First-principles data

With DFT-r2SCAN, we obtain for GaGeBi2 (Fm-3m, no. 225) a unit cell volume of 401.5 Å³ and a number of formula units Z of 4. With DFT (LDA), we obtain for antifluorite Li2O a volume of the unit cell of 90.59 Å³ and a number of atoms in the cell of 12. Calculations on LuCuGa3 (Cccm) with DFT-r2SCAN yield a volume of the conventional unit cell of 341.4 Å³, a number of formula units Z of 4 and a volume per atom of 17.07 Å³. Calculations on Ni2BH (I4/mcm, no. 140) with DFT-r2SCAN yield a conventional cell volume of 112.5 Å³, a number of atoms in the cell of 16 and a volume per atom of 7.030 Å³. With DFT (LDA), we obtain for BaSr2Ca2O5 (C2/m, no. 12) a unit cell volume of 315.5 Å³ and a number of formula units Z of 2. Calculations on Ti3NbIn2N2 (P3m1, no. 156) with DFT-r2SCAN yield a unit cell volume (Z = 1) of 116.6 Å³. Calculations on NpN (P63mc) with DFT-HSE06 yield a unit cell volume of 77.00 Å³ and a number of atoms in the cell of 4. Calculations on Ti4Mo2Ga3C3 (C2/c) with DFT-r2SCAN yield a unit cell volume (Z = 4) of 639.4 Å³. Calculations on ZnCd3Te4 (P-43m, no. 215) with PET-OMat-S (machine-learned potential) yield a cell volume V of 276.5 Å³ and a number of formula units Z of 1. With PET-MAD-S 1.6 (machine-learned potential), we obtain for ThO2 (Fm-3m, no. 225) a unit-cell volume of 175.9 Å³, a number of formula units Z of 4 and a volume per atom of 14.66 Å³. With DFT-r2SCAN, we obtain for YZrS (P4/nmm, no. 129) a cell volume (Z = 2) of 136.2 Å³. Calculations on AgIrS2 (P21/m) with DFT-r2SCAN yield a unit cell volume of 157.1 Å³ and a number of formula units Z of 2. Calculations on A15 Ta3Si (Pm-3n, no. 223) with DFT-PBE yield a cell volume V of 134.9 Å³ and a number of formula units Z of 2. With DFT-PBEsol, we obtain for LuInNb2O8 (Cm, no. 8) a unit cell volume (Z = 2) of 346.7 Å³. With DFT-PBEsol, we obtain for MoCo7 (P-6m2) a unit cell volume of 85.72 Å³ and a number of atoms in the cell of 8. With r²SCAN+rVV10, we obtain for C2H4N4S (P21/c, no. 14) a unit-cell volume of 431.6 Å³ and a number of atoms in the cell of 44. Calculations on MgCdTe2 (P4/mmm, no. 123) with r²SCAN+D4 yield a unit cell volume of 108.1 Å³ and a number of formula units Z of 1. With MACE-MPA-0+D3(BJ) (machine-learned potential), we obtain for cubic SrZrO3 (Pm-3m) a cell volume V (Z = 1) of 72.73 Å³. Calculations on PbP (P-3m1, no. 164) with vdW-DF-cx yield a volume of the conventional unit cell (4 atoms) of 96.41 Å³. With DFT-PBEsol, we obtain for Zr4TiO5 (C2/m) a cell volume of 252.7 Å³ and a number of formula units Z of 2. With DFT-r2SCAN, we obtain for W2C (Pbcn) a unit cell volume (Z = 4) of 148.7 Å³. Calculations on Pb2C (I-4m2, no. 119) with MS2 yield a cell volume V of 296.9 Å³, a number of formula units Z of 4 and a volume per atom of 24.74 Å³. With DFT-r2SCAN, we obtain for Hg2Zn5S5Te2 (R3m) a unit cell volume (hexagonal axes, 42 atoms) of 1002 Å³. Calculations on ZnSiO3 (Pnma, no. 62) with SevenNet-l3i5+D3(BJ) (machine-learned potential) yield a volume of the unit cell (Z = 4) of 168.7 Å³. With DFT-PBEsol, we obtain for Hf3NbO8 (P-4m2) a cell volume V of 128.0 Å³ and a number of formula units Z of 1. With DFT-r2SCAN, we obtain for BaSr5Al20Si4 (P4/mmm, no. 123) a unit cell volume of 653.4 Å³ and a number of atoms in the cell of 30. With DFT-PBEsol, we obtain for InSbNi2O6 (R3, no. 146) a unit cell volume (hexagonal axes) of 327.9 Å³, a number of atoms in the cell of 30 and a volume per atom of 10.93 Å³. With DFT-PBE, we obtain for Sm4Pt7Al6 (Im-3m, no. 229) a unit cell volume of 641.9 Å³ and a number of formula units Z of 2. With DFT-PBEsol, we obtain for Ti4Fe2Ir4Pd2ZnGa3 (Fmm2, no. 42) a conventional cell volume of 874.8 Å³ and a number of atoms in the cell of 64. With PET-OMAD-S+D3(BJ) (machine-learned potential), we obtain for BeZn3Te4 (I-42m) a conventional cell volume of 406.8 Å³, a number of atoms in the cell of 16 and a volume per atom of 25.43 Å³. Calculations on FeF4 (C2/c) with r²SCAN+U yield a cell volume (Z = 4) of 283.0 Å³. Calculations on C17H10FN3O2 (P-1) with PET-OMat-S+D3(BJ) (machine-learned potential) (remark: doubtful: the cell isn't fully relaxed) yield a conventional cell volume (66 atoms) of 649.1 Å³.